Compound & Space group & Functional & Calculated E$_{g}$ [eV] \\
\hline
B19 TiAu & Pmma & r²SCAN & 0.00 \\